DFT (r2SCAN) gives BaSr5Ca6 [C2/m] a net magnetic moment of 0.00 μB/formula unit. r2SCAN+U predicts that VAlFe$_{2}$O$_{6}$ [P1, #1] has a net magnetic moment of 0.00 μB/formula unit.